DFT results

r²SCAN+rVV10 predicts that LiI (100) grown on AlInAs2 (001) [zincblende (100)] has a work of separation (WoS) of 0.517 J/m², a shortest interfacial contact distance of 2.75 Å and an interface dipole Δ of -0.143 eV.
r²SCAN+rVV10 gives P-3m1 Mg3Sb2(0001) on P-3m1 La2O2S(0001), fit 2 a work of separation (WoS) of 0.858 J/m², a shortest interfacial contact distance of 1.98 Å and an interface dipole Δ of 0.886 eV.
r²SCAN+rVV10 predicts that TiO2 (112) [I41/amd] grown on SrTiO3 (100) has a work of separation (WoS) of 1.53 J/m², a shortest interfacial contact distance of 1.84 Å and an interface dipole Δ of 1.26 eV.
r²SCAN+rVV10 predicts that hexagonal GaN (11-20) grown on CdCN2 (01-12) has a work of separation (WoS) of 0.80 J/m², a shortest interfacial contact distance of 2.01 Å and an interface dipole Δ of 0.65 eV.
r²SCAN+rVV10 predicts that NdMg2 (111) grown on K3Sb (0001) (remark: this method failed a lab check: work of separation) has a work of separation (WoS) of 0.861 J/m².
r²SCAN+rVV10 gives Ba5Ta4O15 (0001) grown on LaYO3 (110) a work of separation (WoS) of 1.36 J/m², a shortest interfacial contact distance of 2.46 Å and an interface dipole Δ of -0.297 eV.
r²SCAN+rVV10 predicts that NdGa2 (0001) grown on CeO2 (111) (remark: this method failed a lab check: work of separation) has a work of separation (WoS) of 2.10 J/m².
r²SCAN+rVV10 gives IrF3 (0001) grown on hexagonal MoTe2 (0001) a work of separation (WoS) of 0.747 J/m², a shortest interfacial contact distance of 2.47 Å and an interface dipole Δ of 2.52 eV.
r²SCAN+rVV10 predicts that the TiC (001)/Mo (110) interface has an interfacial cleavage energy of 3.89 J/m², a work of adhesion (capped at twice the metal surface energy) of 3.89 J/m², a Young contact angle θ_Y of 81 ° and an interface distance d_int of 1.54 Å.
r²SCAN+rVV10 predicts that Lu2Ti2O7 (110) grown on InP (110) has a work of separation (WoS) of 0.429 J/m², a shortest interfacial contact distance of 1.64 Å and an interface dipole Δ of -0.746 eV.
r²SCAN+rVV10 predicts that P63/mmc Ti(10-11) on Fm-3m YP(100) has a work of separation (WoS) of 2.66 J/m², a shortest interfacial contact distance of 2.51 Å and a Φ(Ti) − Φ(YP) of -0.10 eV.
r²SCAN+rVV10 predicts that BaSiO3 (001) grown on AgGaSe2 (101) has a work of separation (WoS) of 0.526 J/m², a shortest interfacial contact distance of 2.24 Å and an interface dipole Δ of -1.78 eV.
r²SCAN+rVV10 predicts that Ia-3 La2O3(110) on Fm-3m PbS(110) has a work of separation (WoS) of 0.976 J/m², a shortest interfacial contact distance of 2.23 Å and an interface dipole Δ of -1.63 eV.
r²SCAN+rVV10 predicts that Cmcm V2B3(111) on R-3m Bi4Se3(0001) has a work of separation (WoS) of 1.05 J/m², a shortest interfacial contact distance of 2.41 Å and a Φ(V2B3) − Φ(Bi4Se3) of 0.41 eV.
r²SCAN+rVV10 predicts that ZrGe2 (010) grown on Cu (111), fit 4 has a work of separation (WoS) of 2.83 J/m², a shortest interfacial contact distance of 2.30 Å and a Φ(ZrGe2) − Φ(Cu) of -0.533 eV.
r²SCAN+rVV10 predicts that I-42d SiO2(001) on R-3m CdCN2(01-12) has a work of separation (WoS) of 1.69 J/m², a shortest interfacial contact distance of 1.74 Å and an interface dipole Δ of 3.12 eV.
r²SCAN+rVV10 predicts that Ag(111) on Ti-ended TiB2(0001) (aluminium diboride structure) has an interfacial cleavage energy of 3.36 J/m², a work of adhesion (capped at twice the metal surface energy) of 2.48 J/m², a Young contact angle θ_Y of 0 ° and an interface distance d_int of 2.26 Å.
r²SCAN+rVV10 predicts that Fm-3m Co2MnGe(100) on C2/m Ni3Sn4(001) has a work of separation (WoS) of 3.91 J/m², a shortest interfacial contact distance of 2.45 Å and a Φ(Co2MnGe) − Φ(Ni3Sn4) of -0.13 eV.
r²SCAN+rVV10 gives Co3O4 (110) grown on AlGaAs2 (112) [zincblende (110)] a work of separation (WoS) of 1.86 J/m², a shortest interfacial contact distance of 1.78 Å and an interface dipole Δ of -0.22 eV.
r²SCAN+rVV10 predicts that TaNi3 (001) grown on ZnSiAs2 (110) (remark: this method failed a lab check: work of separation) has a work of separation (WoS) of 2.67 J/m².
r²SCAN+rVV10 predicts that C2 Ni5Ge3(100) on Fm-3m NdSb(100) has a work of separation (WoS) of 2.25 J/m², a shortest interfacial contact distance of 2.45 Å and a Φ(Ni5Ge3) − Φ(NdSb) of 0.85 eV.
r²SCAN+rVV10 predicts that I4mm Pb2ZrTiO6(100) [perovskite (110)] on Fd-3m ZnAl2O4(110), fit 2 has a work of separation (WoS) of 3.05 J/m², a shortest interfacial contact distance of 1.81 Å and an interface dipole Δ of -1.21 eV.
r²SCAN+rVV10 predicts that Pnma PtSi(011) on P-3m1 SrMg2N2(10-11) (remark: this method failed a lab check: work of separation) has a work of separation (WoS) of 2.05 J/m².
r²SCAN+rVV10 predicts that Fm-3m RbF(100) on Fd-3m Si(100), fit 2 has a work of separation (WoS) of 0.481 J/m², a shortest interfacial contact distance of 1.71 Å and an interface dipole Δ of -2.46 eV.
r²SCAN+rVV10 gives the ThO2 (111)/V (110) interface (remark: this method failed a lab check: a work of adhesion's change between two substrates) an interfacial cleavage energy of 1.83 J/m², a work of adhesion (capped at twice the metal surface energy) of 1.83 J/m² and a Young contact angle θ_Y of 112 °.
r²SCAN+rVV10 gives F-43m CuI(110) on Fm-3m Ar(110) a work of separation (WoS) of 0.09 J/m², a shortest interfacial contact distance of 3.86 Å and an interface dipole Δ of 0.05 eV.
r²SCAN+rVV10 gives ScAlN2 (110) [wurtzite (10-10)] grown on Bi12SiO20 (110) a work of separation (WoS) of 1.92 J/m², a shortest interfacial contact distance of 1.84 Å and an interface dipole Δ of 0.136 eV.
r²SCAN+rVV10 predicts that NdTe (100) grown on LaBO3 (101) (remark: this method failed a lab check: work of separation) has a work of separation (WoS) of 0.63 J/m².
r²SCAN+rVV10 gives ZrCl2 (0001) grown on InP (100), fit 2 a work of separation (WoS) of 0.241 J/m², a shortest interfacial contact distance of 3.15 Å and an interface dipole Δ of -0.336 eV.
r²SCAN+rVV10 gives the Ti2N (101)/Na (110) interface an interfacial cleavage energy of 1.11 J/m², a work of adhesion (capped at twice the metal surface energy) of 0.53 J/m², a Young contact angle θ_Y of 0 ° and an interface distance d_int of 2.26 Å.
r²SCAN+rVV10 predicts that Ag (100) grown on Sb2S3 (100) (remark: this method failed a lab check: work of separation) has a work of separation (WoS) of 0.670 J/m².
r²SCAN+rVV10 gives KPrO2 (10-14) grown on SrTe (100) a work of separation (WoS) of 0.481 J/m², a shortest interfacial contact distance of 2.40 Å and an interface dipole Δ of -1.18 eV.